Computed values

With r2SCAN+rVV10, we obtain for amorphous 82.4SiO$_{2}$-17.6B$_{2}$O$_{3}$ (mol%) (remark: a learned potential made the glass) a mean Born charge (B) of 2.15 e, a mean Born charge (O) of -1.58 e and a mean Born charge (Si) of 3.25 e.
Calculations on amorphous As$_{24}$Sb$_{24}$Te$_{29}$Se$_{23}$ with r2SCAN+rVV10 (remark: a learned potential made the glass) yield a mean Born charge (As) of 0.74 e, a mean Born charge (Sb) of 3.04 e, a mean Born charge (Se) of -2.09 e and a mean Born charge (Te) of -1.49 e.
With r2SCAN+rVV10, we obtain for amorphous 51.5Al$_{2}$O$_{3}$-34.8MgO-13.6SiO$_{2}$ (mol%) (remark: a learned potential made the glass) a mean Born charge (Al) of 2.71 e, a mean Born charge (Mg) of 2.03 e, a mean Born charge (O) of -1.81 e and a mean Born charge (Si) of 3.09 e.
Calculations on amorphous 52.8SnO$_{2}$-22.8ZnO-20.7WO$_{3}$-3.6Ga$_{2}$O$_{3}$ (mol%) with r2SCAN+rVV10 (remark: a learned potential made the glass) yield a mean Born charge (Ga) of 3.27 e, a mean Born charge (O) of -2.03 e, a mean Born charge (Sn) of 4.20 e, a mean Born charge (W) of 5.44 e and a mean Born charge (Zn) of 2.27 e.
Calculations on amorphous 72.9Nb$_{2}$O$_{5}$-14Ga$_{2}$O$_{3}$-13.1SiO$_{2}$ (mol%) with r2SCAN+rVV10 (remark: a learned potential made the glass) yield a mean Born charge (Ga) of 3.47 e, a mean Born charge (Nb) of 6.07 e, a mean Born charge (O) of -2.39 e and a mean Born charge (Si) of 3.99 e.
Calculations on amorphous Ge$_{20}$Si$_{16}$Sb$_{7}$Se$_{57}$ with r2SCAN+rVV10 (remark: a learned potential made the glass) yield a mean Born charge (Ge) of 1.91 e, a mean Born charge (Sb) of 1.95 e, a mean Born charge (Se) of -1.56 e and a mean Born charge (Si) of 2.41 e.
With r2SCAN+rVV10, we obtain for amorphous 79.4SnO$_{2}$-14.8ZnO-5.8In$_{2}$O$_{3}$ (mol%) (remark: a learned potential made the glass) a mean Born charge (In) of 3.37 e, a mean Born charge (O) of -2.09 e, a mean Born charge (Sn) of 4.11 e and a mean Born charge (Zn) of 2.25 e.
With r2SCAN+rVV10, we obtain for amorphous 24Y$_{2}$O$_{3}$–21Al$_{2}$O$_{3}$–55SiO$_{2}$ (mol%) (remark: a learned potential made the glass) a mean Born charge (Al) of 2.71 e, a mean Born charge (O) of -1.87 e, a mean Born charge (Si) of 3.16 e and a mean Born charge (Y) of 3.61 e.
Calculations on amorphous 91.9SiO$_{2}$-8.1Y$_{2}$O$_{3}$ (mol%) with r2SCAN+rVV10 (remark: a learned potential made the glass) yield a mean Born charge (O) of -1.71 e, a mean Born charge (Si) of 3.27 e and a mean Born charge (Y) of 3.46 e.
With r2SCAN+rVV10, we obtain for amorphous 38.5ZnO-37.3SnO$_{2}$-18In$_{2}$O$_{3}$-6.2Ga$_{2}$O$_{3}$ (mol%) (remark: a learned potential made the glass) a mean Born charge (Ga) of 3.02 e, a mean Born charge (In) of 3.29 e, a mean Born charge (O) of -2.09 e, a mean Born charge (Sn) of 3.97 e and a mean Born charge (Zn) of 2.19 e.
Calculations on amorphous 54HfO$_{2}$-24SiO$_{2}$-11SrO-11ZrO$_{2}$ (mol%) with r2SCAN+rVV10 (remark: a learned potential made the glass) yield a mean Born charge (Hf) of 4.75 e, a mean Born charge (O) of -2.24 e, a mean Born charge (Si) of 3.46 e, a mean Born charge (Sr) of 2.63 e and a mean Born charge (Zr) of 4.89 e.
Calculations on amorphous 62.5ZnO-25In$_{2}$O$_{3}$-12.5SnO$_{2}$ (mol%) with r2SCAN+rVV10 (remark: a learned potential made the glass) yield a mean Born charge (In) of 3.22 e, a mean Born charge (O) of -2.11 e, a mean Born charge (Sn) of 3.93 e and a mean Born charge (Zn) of 2.12 e.
With r2SCAN+rVV10, we obtain for amorphous Si$_{0.75}$Ca$_{0.25}$O$_{1.317}$N$_{0.289}$ (remark: a learned potential made the glass) a mean Born charge (Ca) of 2.39 e, a mean Born charge (N) of -2.07 e, a mean Born charge (O) of -1.78 e and a mean Born charge (Si) of 3.13 e.
With r2SCAN+rVV10, we obtain for amorphous Si$_{16}$B$_{30}$C$_{35}$N$_{19}$ (ρ = 2.620 g/cm³) (remark: a learned potential made the glass) a mean Born charge (B) of 1.45 e, a mean Born charge (C) of -1.33 e, a mean Born charge (N) of -2.64 e and a mean Born charge (Si) of 3.32 e.
Calculations on amorphous Zn74In26 oxide with r2SCAN+rVV10 (remark: a learned potential made the glass) yield a mean Born charge (In) of 3.17 e, a mean Born charge (O) of -2.11 e and a mean Born charge (Zn) of 2.10 e.
Calculations on amorphous Ge$_{33}$Se$_{51}$Te$_{16}$ with r2SCAN+rVV10 (remark: a learned potential made the glass) yield a mean Born charge (Ge) of 2.38 e, a mean Born charge (Se) of -1.35 e and a mean Born charge (Te) of -0.48 e.